Calculated properties

With r²SCAN, we obtain for Au₂CuSbS₄ (#121) a volume of the unit cell (16 atoms) of 353.1 Å³. With GGA-PBE, we obtain for CSi₃ (#160) a volume of the unit cell (hexagonal axes, 12 atoms) of 177.8 Å³. Calculations on BaVPO₆ (#149) with r²SCAN+D3(BJ) yield a volume of the unit cell (9 atoms) of 114.9 Å³ and a volume per atom of 12.76 Å³. Calculations on SrGa3Al4 (P4/mmm) with r²SCAN+D4 yield a volume of the unit cell (Z = 1) of 159.2 Å³. With GGA-PBEsol, we obtain for KCoSe2 (C2/c) (remark: not the ground state) a volume of the unit cell of 382.2 Å³, a number of atoms in the cell of 16 and a volume per atom of 23.89 Å³. Calculations on MgCd₄S₃Se₂ (#160) with GGA-PBEsol yield a volume of the unit cell (hexagonal axes, 30 atoms) of 771.6 Å³ and a volume per atom of 25.72 Å³. With r²SCAN, we obtain for CdZnSeS (R3m) a volume of the unit cell (hexagonal axes, 12 atoms) of 287.2 Å³. With GGA-PBE, we obtain for YPb₃ intermetallic (#221) a volume of the unit cell (4 atoms) of 117.6 Å³. Calculations on Ga₄Si₃GeTe₄ (#8) with vdW-DF yield a volume of the unit cell of 729.2 Å³ and a number of atoms in the cell of 24. Calculations on AgGaTeS (I212121) with GGA-PBEsol yield a volume of the unit cell of 399.8 Å³ and a number of formula units Z of 4. With r²SCAN, we obtain for the cadmium beryllium sulfide Cd₄BeS₅ (#82) a volume of the unit cell of 453.0 Å³ and a number of atoms in the cell of 20. With HSE, we obtain for AgRhPdZn intermetallic (#216) a volume of the unit cell of 239.2 Å³ and a number of atoms in the cell of 16. With r²SCAN+D3(BJ), we obtain for the mercury zinc telluride HgZn₃Te₄ (#8) a volume of the unit cell of 474.4 Å³ and a number of atoms in the cell of 16. With r²SCAN+U, we obtain for ScV3O9 (P-1) a volume of the unit cell (26 atoms) of 305.0 Å³ and a volume per atom of 11.73 Å³. With PET-OMAD-S (machine-learned potential), we obtain for Te₂MoO₉ (#164) a volume of the unit cell (Z = 1) of 173.2 Å³. Calculations on Mn₂Ni₂RhBi₄ intermetallic (#84) with r²SCAN yield a volume of the unit cell (18 atoms) of 391.3 Å³. With r²SCAN, we obtain for SrMgP₂O₇ (#14) a volume of the unit cell of 560.6 Å³, a number of formula units Z of 4 and a volume per atom of 12.74 Å³. With HSEsol, we obtain for α-Nb₂C (#62) a volume of the unit cell of 163.6 Å³, a number of formula units Z of 4 and a volume per atom of 13.63 Å³. With r²SCAN, we obtain for Cu₃TaSe₂S₂ (#31) a volume of the unit cell (Z = 2) of 323.4 Å³ and a volume per atom of 20.21 Å³. Calculations on the tungsten germanide W₂Ge (#164) with r²SCAN yield a volume of the unit cell of 47.96 Å³ and a number of atoms in the cell of 3. With HSE, we obtain for Ba₄SbTe₂Cl (#139) a volume of the unit cell of 678.8 Å³ and a number of atoms in the cell of 16. With r²SCAN, we obtain for the copper tantalum oxide Cu₂TaO₃ (#1) a volume of the unit cell (72 atoms) of 941.8 Å³. Calculations on SbNbTe4 (Cmmm) with PET-OMAD-S (machine-learned potential) yield a volume of the unit cell (12 atoms) of 391.2 Å³. Calculations on Ta2AlC MAX phase (P63/mmc) with GGA-PBEsol yield a volume of the unit cell (8 atoms) of 112.9 Å³ and a volume per atom of 14.11 Å³. Calculations on Pb2HgZnTe4 (Pmm2) with PET-OMAD-S (machine-learned potential) (remark: doubtful: it relaxed to a cell whose proportions differ from the given one's by over 8%) yield a volume of the unit cell of 292.0 Å³ and a number of atoms in the cell of 8. Calculations on Mg₄STe₃ (#160) with HSEsol yield a volume of the unit cell (hexagonal axes) of 722.9 Å³ and a number of formula units Z of 3. With CHGNet 0.3.0 (machine-learned potential), we obtain for hexagonal La2O2S (P-3m1) a volume of the unit cell of 99.40 Å³ and a number of formula units Z of 1. Calculations on the rubidium sodium fluoride RbNa₂F₃ (#71) with GGA-PBEsol yield a volume of the unit cell of 193.2 Å³, a number of atoms in the cell of 12 and a volume per atom of 16.10 Å³. Calculations on cubic ZrO2 (Fm-3m) with r²SCAN yield a volume of the unit cell of 132.0 Å³ and a number of formula units Z of 4. With r²SCAN, we obtain for cubic LaH₂ a volume of the unit cell of 181.9 Å³ and a number of formula units Z of 4. With PET-OMAD-S (machine-learned potential), we obtain for HfNbCN (P3m1) a volume of the unit cell (4 atoms) of 46.29 Å³ and a volume per atom of 11.57 Å³. With rev-vdW-DF2, we obtain for YPo (#194) a volume of the unit cell of 126.9 Å³ and a number of formula units Z of 2.